{"formula": "cubic potassium cesium antimonide", "xc": "r2SCAN+rVV10", "isochoric specific heat at 298 K [J/(g K)]": 0.295}